DFT results

Formula  Space group  System  Method  Remark  Result
C20H22N2O10S2Zn  C2/m  -  r2SCAN+rVV10  -  pressure coefficient of the band gap dE_g/dP -47.5 meV/GPa; computed dE_g/d ln V 0.78 eV; computed derivative of the smallest direct gap with respect to ln V 0.54 eV; bulk modulus 16.4 GPa
InNi2Sc4Si4  No. 12  -  r2SCAN  -  mean imaginary dielectric constant ε₂ due to interband transitions at wavelengths of 800 to 2500 nm 30
cubic LaBi (100) on trigonal BaMg2Sb2 (10-11)  -  -  r2SCAN+rVV10  this method failed a lab check: work of separation  work per unit area to separate the interface into two free surfaces 0.825 J m⁻²
FeCa6Sb2  No. 189  u: 5.9, double counting: fixed, bands: pbesol, kelvin: 600  PBEsol+DMFT at 600 K with U = 5.9 eV and a fixed double counting  -  percentage of magnetic-ion-derived states at the poorer edge of the DMFT gap Eg, reported as 0 if Eg is zero or set by a wide band 0.00 %
ZnMg2O3(001) slab  No. 129  12.7 Å film  HSE06+BSE  -  lowest direct exciton binding energy 0.772 eV; EX (lowest bright state) 3.454 eV
V2Ba3O8  No. 166  -  strained cells' stresses (r2SCAN)  -  longitudinal modulus M passed to AMSET 126 GPa
GaY3  No. 221  -  AM05  -  formation energy -0.26 eV atom⁻¹
PuTlNa2F6  No. 146  -  HSE06  -  computed E_gap 3.79 eV